## Ga₄N₂AsSb (No. 115)
HSE06 results
DOS within ~0.2 eV of EF: 0.133 states/eV per atom

## PbFeHf₂ (No. 63)
HSE06 results
DOS within ~0.2 eV of EF: 0.337 states/eV per atom
spin polarization near EF: -4.60 %
maximum atom-resolved spin moment: 2.392 μ_B

## (10-10)-oriented Sc₂MgB₆ surface (No. 191), 18.6 Å thick film
mBEEF results
DOS within ~0.2 eV of EF: 0.199 states/eV per atom

## In₄CuIr (No. 123)
PBEsol results
DOS within ~0.2 eV of EF: 0.473 states/eV per atom
free-carrier plasma energy averaged over all directions: 6.689 eV
Drude ħω_p (ab-plane component): 6.843 eV
intraband plasma frequency ωp (E ∥ c): 6.368 eV
direction-averaged ρλ: 10.10 10⁻¹⁶ Ω m²
ρλ figure of merit for basal-plane transport: 9.744 10⁻¹⁶ Ω m²

## Nb₂W₃Ta (No. 35)
SOGGA results
DOS within ~0.2 eV of EF: 0.699 states/eV per atom

## Ni₂AlRu₃ (No. 156)
HSE06 results
remark: doubtful: the cells may be in different spin or electronic states, so their differences needn't come from the stated change
DOS within ~0.2 eV of EF: 0.466 states/eV per atom

## HfNbPtSe6 (P3m1)
PBEsol results
DOS within ~0.2 eV of EF: 0.318 states/eV per atom

## AuNiHf₂ (No. 99), at the lattice parameters of Ti₂NiAu
HSE06 results
DOS within ~0.2 eV of EF: 0.386 states/eV per atom
average vF: 5.752 10⁵ m/s

## Y6InBiO2 (Fm-3m), +0.5% uniaxial strain along [110]
PBEsol results
DOS within ~0.2 eV of EF: 0.890 states/eV per atom
total energy per atom referenced to zero strain: 0.154 meV/atom
σ_uniaxial (tensile > 0): 0.440 GPa

## ZnNiBaH₆ (No. 187)
PBEsol results
DOS within ~0.2 eV of EF: 0.105 states/eV per atom
G_VRH: 38.12 GPa
VRH Young's modulus: 94.49 GPa
ν (Hill average): 0.239
longitudinal wave velocity of the polycrystalline aggregate: 4.716 km/s
transverse acoustic velocity vT in polycrystalline form: 2.761 km/s

## Co₆MoTi (No. 187)
LDA results
DOS within ~0.2 eV of EF: 0.961 states/eV per atom

## Mn3Pt (P63/mmc)
LDA results
DOS within ~0.2 eV of EF: 0.554 states/eV per atom

## SnNbTiHf (No. 99), (001) plane strained biaxially by -1.6%
HISS results
DOS within ~0.2 eV of EF: 0.417 states/eV per atom
average vF: 5.416 10⁵ m/s
total energy per atom referenced to zero strain: 6.929 meV/atom
direction-averaged in-plane stress σip (positive for tension): -3.666 GPa

## Ni₂PtCoRu₂ (No. 99)
LDA results
DOS within ~0.2 eV of EF: 1.257 states/eV per atom
spin polarization near EF: -10.36 %
G_VRH: 144.4 GPa
VRH Young's modulus: 373.6 GPa
single-crystal elastic constant C11: 522.1 GPa
single-crystal elastic constant C12: 175.8 GPa

## AlPt₂Ca₂ (No. 71), +1.5% axial strain in the [001] direction
r2SCAN+rVV10 results
DOS within ~0.2 eV of EF: 0.380 states/eV per atom

## GaAg₃Sr (No. 107)
PBEsol+U results
DOS within ~0.2 eV of EF: 0.468 states/eV per atom

## (110)-oriented CrMo₂W surface (No. 123), 8.7 Å thick film
HSE06 results
DOS within ~0.2 eV of EF: 0.648 states/eV per atom

## TiNiAs (P63/mmc), on the lattice of HfNiAs
HSE12s results
DOS within ~0.2 eV of EF: 0.481 states/eV per atom
spin polarization near EF: 14.38 %
maximum atom-resolved spin moment: 0.094 μ_B

## GaZnIr₂ (No. 123)
r2SCAN+SOC results
DOS within ~0.2 eV of EF: 0.232 states/eV per atom
average vF: 9.060 10⁵ m/s

## Sn₂InNi₃ (No. 191)
LDA results
DOS within ~0.2 eV of EF: 0.374 states/eV per atom

## RuBiO₃ (No. 221)
WC results
DOS within ~0.2 eV of EF: 0.719 states/eV per atom
spin polarization near EF: -43.32 %
maximum atom-resolved spin moment: 0.827 μ_B

## Cu3In (Pm-3m), on the lattice of Cu3Al
r2SCAN results
DOS within ~0.2 eV of EF: 0.250 states/eV per atom
average vF: 12.63 10⁵ m/s
free-carrier plasma energy averaged over all directions: 9.528 eV
direction-averaged ρλ: 7.035 10⁻¹⁶ Ω m²

## PtHfGe (No. 186)
r2SCAN results
DOS within ~0.2 eV of EF: 0.233 states/eV per atom
G_VRH: 62.72 GPa
VRH Young's modulus: 165.7 GPa
ΔE relative to Pnma: 6.79 meV/atom
ν (Hill average): 0.321
longitudinal wave velocity of the polycrystalline aggregate: 4.119 km/s

## Au₂Ag₅ (No. 139), +2% (100) biaxial strain, out-of-plane dimension fixed
r2SCAN results
remark: doubtful: the k-mesh, or the interpolation on it, may be too coarse
DOS within ~0.2 eV of EF: 0.233 states/eV per atom

## SnAs, (10-10) film, about 10 Å thick, with Au for the outermost As
TASK results
remark: doubtful
DOS within ~0.2 eV of EF: 0.221 states/eV per atom

## zinc-blende manganese mononitride
LDA results
DOS within ~0.2 eV of EF: 0.640 states/eV per atom
average vF: 1.480 10⁵ m/s

## Sn₃Ag₂Ba (No. 191)
HSE06 results
DOS within ~0.2 eV of EF: 0.301 states/eV per atom
G_VRH: 20.12 GPa
VRH Young's modulus: 53.35 GPa
single-crystal elastic constant C11: 87.01 GPa
single-crystal elastic constant C12: 31.57 GPa
single-crystal elastic constant C13: 29.90 GPa

## CrCu3 (Pmmn), -2% biaxial strain in the (001) plane
r2SCAN results
DOS within ~0.2 eV of EF: 0.449 states/eV per atom
maximum atom-resolved spin moment: 3.590 μ_B

## PdYbAs (No. 189), under 6 GPa pressure
TASK results
remark: doubtful: the pseudopotential, basis or grid may have caused an error
DOS within ~0.2 eV of EF: 0.449 states/eV per atom

## PtGaV₆ (No. 200)
PBEsol results
DOS within ~0.2 eV of EF: 1.428 states/eV per atom

## CoNi3Ge2 (P4mm)
LDA results
DOS within ~0.2 eV of EF: 0.662 states/eV per atom

## AlInS₂ (No. 12)
LDA results
DOS within ~0.2 eV of EF: 0.066 states/eV per atom